Computed values

compound & symmetry & theory & result \\
\hline
Zr3In2Ga & P4/mmm & PBEsol & unit cell volume 121.3 Å³; number of formula units Z 1 \\
rhombohedral Ba1 Pd2 Sn1 & R$\bar{3}$m, No. 166 & r2SCAN+D3(BJ)-ATM & unit cell volume (hexagonal axes, 12 atoms) 306.9 Å³; volume per atom 25.57 Å³ \\
triclinic C$_{26}$H$_{22}$Cu$_3$N$_8$O$_{10}$ & P$\bar{1}$, No. 2 & r2SCAN+rVV10 & cell volume V 663.8 Å³; number of formula units Z 1 \\
orthorhombic Ag1 Mo1 Ta1 W1 & Cmm2, No. 35 & r2SCAN+SOC & conventional cell volume (Z = 2) 132.7 Å³; volume per atom 16.59 Å³ \\
SnO2 & P42/nmc & rigid-ion Morse (force field) & conventional cell volume (Z = 2) 70.58 Å³; volume per atom 11.76 Å³ \\
triclinic Mn1 O3 Pb1 & P1, No. 1 & r2SCAN+rVV10 & cell volume V 289.6 Å³; number of atoms in the cell 20; volume per atom 14.48 Å³ \\
La3YSc2O6 & C2/m & PET-OMAD-S (machine-learned potential) & cell volume V 478.4 Å³; number of formula units Z 2 \\
monoclinic Cd1 Ge1 In3 N5 & P2$_1$, No. 4 & r2SCAN & unit cell volume 291.8 Å³; number of formula units Z 2 \\
Cd2HgZnSe4 & R3m & r2SCAN & volume of the unit cell (hexagonal axes) 658.3 Å³; number of formula units Z 3 \\
cubic Ag1 Hf1 Ir1 Sc1 & F$\bar{4}$3m, No. 216 & HSE06 & cell volume V 292.1 Å³; number of atoms in the cell 16; volume per atom 18.26 Å³ \\
trigonal As2 Ga1 Sc1 & P3m1, No. 156 & PBEsol & volume of the conventional unit cell 101.4 Å³; number of formula units Z 1; volume per atom 25.35 Å³ \\
cubic Al1 Au2 Mn1 & Fm$\bar{3}$m, No. 225 & PBEsol & cell volume V 251.7 Å³; number of atoms in the cell 16; volume per atom 15.73 Å³ \\
C10H10Br2N2 & P-1 & SevenNet-0+D3(BJ) (machine-learned potential) & cell volume V (24 atoms) 262.6 Å³ \\
BeCaO2 & I-42d & PET-OMat-S (machine-learned potential) & unit-cell volume 167.1 Å³; number of atoms in the cell 16; volume per atom 10.44 Å³ \\
hexagonal Cu1 Pb3 Zr5 & P6$_3$/mcm, No. 193 & r2SCAN & unit cell volume (Z = 2) 393.1 Å³; volume per atom 21.84 Å³ \\
rhombohedral Cu1 In2 Na2 & R$\bar{3}$m, No. 166 & r2SCAN & conventional cell volume (hexagonal axes, Z = 3) 320.6 Å³; volume per atom 21.37 Å³ \\
rhombohedral Bi1 La6 O12 & R$\bar{3}$, No. 148 & PBEsol & volume of the conventional unit cell (hexagonal axes, Z = 3) 923.2 Å³ \\
cubic S2 Zr1 & Fm$\bar{3}$m, No. 225 & GFN1-xTB (tight binding) & cell volume (Z = 4) 244.9 Å³ \\
monoclinic Al2 Rb2 S1 Se3 & C2/c, No. 15 & HSEsol & unit cell volume 1802 Å³; number of formula units Z 8 \\
tetragonal O6 Ru1 Ti2 & P$\bar{4}$2$_1$m, No. 113 & r2SCAN & conventional cell volume (Z = 8) 752.4 Å³; volume per atom 10.45 Å³ \\
hexagonal Be1 Fe3 Sc3 Si2 & P$\bar{6}$2m, No. 189 & r2SCAN & unit cell volume (9 atoms) 137.0 Å³; volume per atom 15.22 Å³ \\
orthorhombic Al6 Ni1 Pt1 Ti4 & Imm2, No. 44 & r2SCAN & volume of the unit cell (24 atoms) 361.2 Å³ \\
tetragonal Al3 Ba1 Mg1 & I$\bar{4}$m2, No. 119 & PBEsol & unit-cell volume (Z = 2) 244.4 Å³ \\
C6H5N2O6Rb & P21/c & r2SCAN+rVV10 & unit cell volume (80 atoms) 847.2 Å³; volume per atom 10.59 Å³ \\